Calculated properties

At the DFT-r2SCAN level, Au2Pd6Sb (space group C2/m) shows a hull distance of 65 meV/atom, a cohesive energy (E_coh) of 3.96 eV atom⁻¹, a density of states at the Fermi level of 0.54 per eV per atom, a band value of the electronic specific heat coefficient of 11.52 mJ/(mol K²), a ρ_calc of 13.19 g/cm³ and a formation enthalpy with spin-orbit coupling of -0.186 eV atom⁻¹.
At the DFT-r2SCAN level, Pd6ScZn (space group P4/mmm) shows a hull distance of 26 meV/atom, a cohesive energy (E_coh) of 4.36 eV atom⁻¹, a density of states at the Fermi level of 0.77 per eV per atom, a band value of the electronic specific heat coefficient of 14.48 mJ/(mol K²) and a ρ_calc of 10.27 g/cm³.
At the DFT-r2SCAN level, GaTi3Zn2 (space group Cmmm) shows a hull distance of 12 meV/atom, a cohesive energy (E_coh) of 3.67 eV atom⁻¹, a density of states at the Fermi level of 0.43 per eV per atom, a band value of the electronic specific heat coefficient of 6.12 mJ/(mol K²) and a ρ_calc of 6.16 g/cm³.
At the DFT-r2SCAN level, CuAg2Zn3 (space group C2/m) shows a hull distance of 70 meV/atom, a cohesive energy (E_coh) of 2.35 eV atom⁻¹, a density of states at the Fermi level of 0.26 per eV per atom, a band value of the electronic specific heat coefficient of 3.66 mJ/(mol K²) and a ρ_calc of 8.94 g/cm³.
At the DFT-r2SCAN level, ordered BaZn2In1.5Ga0.5 (space group P-4m2) shows a hull distance of 72 meV/atom, a cohesive energy (E_coh) of 2.37 eV atom⁻¹, a density of states at the Fermi level of 0.41 per eV per atom, a band value of the electronic specific heat coefficient of 4.90 mJ/(mol K²) and a ρ_calc of 6.38 g/cm³.
At the DFT-r2SCAN level, CaIn5Ni2 (space group Immm) shows a hull distance of 80 meV/atom, a cohesive energy (E_coh) of 3.21 eV atom⁻¹, a density of states at the Fermi level of 0.32 per eV per atom, a band value of the electronic specific heat coefficient of 6.00 mJ/(mol K²) and a ρ_calc of 7.07 g/cm³.
At the DFT-r2SCAN level, B2Er3Ni13 (space group P6/mmm) shows a hull distance of 3 meV/atom, a density of states at the Fermi level of 0.50 per eV per atom, a band value of the electronic specific heat coefficient of 21.2 mJ/(mol K²), a ρ_calc of 9.64 g/cm³ and a total magnetization excluding 4f moments of 0.00 μB per formula unit.
According to DFT-r2SCAN, Ca8Rh (space group Fm-3m) has a hull distance of 8 meV/atom, a cohesive energy (E_coh) of 2.59 eV atom⁻¹, a density of states at the Fermi level of 0.86 per eV per atom, a band value of the electronic specific heat coefficient of 18.18 mJ/(mol K²) and a ρ_calc of 2.00 g/cm³.
According to DFT-r2SCAN, GeSi2Sr5 (space group I4/mcm) has a hull distance of 1 meV/atom, a cohesive energy (E_coh) of 3.33 eV atom⁻¹, a density of states at the Fermi level of 0.28 per eV per atom, a band value of the electronic specific heat coefficient of 5.28 mJ/(mol K²) and a ρ_calc of 3.62 g/cm³.
According to DFT-r2SCAN, Al (space group Im-3m) has a hull distance of 114 meV/atom, a cohesive energy (E_coh) of 3.48 eV atom⁻¹, a density of states at the Fermi level of 0.39 per eV per atom, a band value of the electronic specific heat coefficient of 0.91 mJ/(mol K²) and a ρ_calc of 2.76 g/cm³. In experiments on Al (Fm-3m), the cohesive energy is 3.36 eV per atom (sublimation energy). In experiments on Al (fcc, Fm-3m), the density is 2.7 g/cm³. In experiments on Al (phase not stated), the Sommerfeld coefficient is 1.35 mJ/(mol K²) (printed for a 27 g block, i.e. one mole).
According to DFT-r2SCAN, CaPd3Zr2 (space group P4/mmm) has a hull distance of 35 meV/atom, a cohesive energy (E_coh) of 4.94 eV atom⁻¹, a density of states at the Fermi level of 0.74 per eV per atom, a band value of the electronic specific heat coefficient of 10.44 mJ/(mol K²) and a ρ_calc of 7.44 g/cm³.
At the DFT-r2SCAN level, Ag2Au3F6 (space group R-3c) shows a hull distance of 82 meV/atom, a cohesive energy (E_coh) of 2.93 eV atom⁻¹, a density of states at the Fermi level of 0.41 per eV per atom, a band value of the electronic specific heat coefficient of 10.6 mJ/(mol K²), a ρ_calc of 8.95 g/cm³ and a formation enthalpy with spin-orbit coupling of -1.002 eV atom⁻¹.
At the DFT-r2SCAN level, PdSe2 (space group Pbcn) shows a hull distance of 110 meV/atom, a cohesive energy (E_coh) of 3.27 eV atom⁻¹, a density of states at the Fermi level of 0.57 per eV per atom, a band value of the electronic specific heat coefficient of 4.05 mJ/(mol K²) and a ρ_calc of 7.04 g/cm³. When PdSe2 (distorted pyrite-type orthorhombic, Pbca) is measured, the density is 6.77 g/cm³.
At the DFT-r2SCAN level, GaMgSn4 (space group P21/c) shows a hull distance of 207 meV/atom, a cohesive energy (E_coh) of 2.80 eV atom⁻¹, a density of states at the Fermi level of 0.43 per eV per atom, a band value of the electronic specific heat coefficient of 6.06 mJ/(mol K²), a ρ_calc of 6.23 g/cm³ and a formation enthalpy with spin-orbit coupling of 0.138 eV atom⁻¹.
At the DFT-r2SCAN level, As4Ir3PtSr2 (space group P-4m2) shows a hull distance of 110 meV/atom, a cohesive energy (E_coh) of 4.90 eV atom⁻¹, a density of states at the Fermi level of 0.44 per eV per atom, a band value of the electronic specific heat coefficient of 10.4 mJ/(mol K²), a ρ_calc of 10.83 g/cm³ and a formation enthalpy with spin-orbit coupling of -0.675 eV atom⁻¹.
At the DFT-r2SCAN level, Ca3Ga3Zn (space group C2/m) shows a hull distance of 15 meV/atom, a cohesive energy (E_coh) of 2.82 eV atom⁻¹, a density of states at the Fermi level of 0.51 per eV per atom, a band value of the electronic specific heat coefficient of 8.47 mJ/(mol K²) and a ρ_calc of 3.93 g/cm³.